{"compound": "Zn₃BeSe₄", "space_group": "P4̄3m, cubic", "system": "Al-for-Be substitution (Al_Be)", "method": "r²SCAN with HSE06 band edges", "charge-state transition level (+/0) referenced to the VBM [eV]": 2.96, "charge-state transition level (+/0) under the CBM [eV]": 0.03}
{"compound": "GaAl2", "space_group": "Fddd", "method": "r2SCAN", "unscreened plasma frequency [eV]": 11.04, "rms Fermi velocity ⟨v_F²⟩^(1/2) [×10⁵ m/s]": 14.7, "product of electrical resistivity ρ and carrier mean free path λ [×10⁻¹⁶ Ω m²]": 6.14, "minimum plasma frequency [eV]": 10.54, "highest plasma frequency ω_p in any direction [eV]": 11.30, "product of bulk resistivity and mean free path (ρ_0λ) along the optimal axis [×10⁻¹⁶ Ω m²]": 5.85}
{"compound": "AuP₁₀", "space_group": "P1̄, triclinic", "method": "r²SCAN+rVV10", "area-normalized exfoliation energy [meV/Å^2]": 18.9, "energy of exfoliation [meV per atom]": 42, "monolayer ionization energy [eV]": 5.15, "1L electron affinity [eV]": 3.96}
{"compound": "nickel disulfide", "space_group": "P3̄m1, trigonal", "method": "PBEsol", "density of states within about 0.2 eV of the Fermi energy [states/eV per atom]": 0.443, "Fermi velocity averaged over the Fermi surface [10⁵ m/s]": 4.230}
{"compound": "Ca7Cu8NiO16", "space_group": "Amm2", "method": "HSE06", "E_f [eV/atom]": -1.71}
{"compound": "titanium digermanide", "space_group": "I4/mmm, tetragonal", "method": "PBEsol", "minimum optical phonon frequency ω_min at the Γ point (imaginary modes negative) [cm⁻¹]": 138.8}
{"compound": "Ca₂VO₄Cl", "space_group": "Pbcm, orthorhombic", "method": "r2SCAN", "vanadium 3d occupation number per atom": 3.0, "V 3d-band center vs. VBM (occupied states) [eV]": -3.17, "oxygen 2p occupation number per atom": 5.0, "O 2p-band center vs. VBM (occupied states) [eV]": -2.06, "chlorine 3p occupation number per atom": 5.8, "Cl 3p-band center vs. VBM (occupied states) [eV]": -1.20}
{"compound": "Ca₂PdAuAl₄", "space_group": "Amm2, orthorhombic", "system": "(001) surface, top layer Ca, then 2 Al and Au", "method": "r2SCAN", "E_vac − E_F [eV]": 2.62}
{"compound": "K₂Dy₄Cu₄S₉", "space_group": "C2/m, monoclinic", "method": "r2SCAN", "electron effective mass along the b axis [m_e]": 0.30, "m_e* along a [m_e]": 1.0}
{"compound": "Y6InSi2Te3", "space_group": "C2/m", "method": "r²SCAN+rVV10", "bare intraband plasma frequency ħω_p [eV]": 2.02, "lowest bare plasma energy over all polarisations [eV]": 1.50, "lowest plasmon energy [eV]": 14.75, "opaque-surface solar absorptance α_sol [%]": 59, "luminous transmittance of a 10 nm thick film [%]": 45, "hyperbolic bandwidth [eV]": 0.00}
{"compound": "Zn2Si", "space_group": "P-3m1", "method": "PBEsol", "minimum optical phonon frequency ω_min at the Γ point (imaginary modes negative) [cm⁻¹]": 50.70}
{"compound": "Sr6Ga5N", "space_group": "R-3c", "method": "r2SCAN", "ρλ along the worst axis [×10⁻¹⁶ Ω m²]": 46.6}
{"compound": "Ta₃NbFe₄Co₄Ga₄", "space_group": "P4̄3m, cubic", "system": "-3% (111) biaxial strain", "method": "PBEsol", "net magnetic moment μ [μB/atom]": 0.25}
{"compound": "Sc₈ZrN₆", "space_group": "R3̄, rhombohedral", "method": "r2SCAN", "first-step mass gain due to Cu uptake [%]": 4.0}
{"compound": "Na₅Nd₄Si₄O₁₆F", "space_group": "I4̄, tetragonal", "system": "F vacancy (V_F)", "method": "r²SCAN with HSE06 band edges", "remark": "further charges may be stable", "number of unpaired electrons per defect of charge +1": 0.00, "number of unpaired electrons per defect of charge 0": 1, "number of unpaired electrons per defect of charge -1": 0.00}
{"compound": "La₅Co₂Ag", "space_group": "I4/mcm, tetragonal", "method": "r2SCAN", "net magnetic moment μ [μB/atom]": 0.00}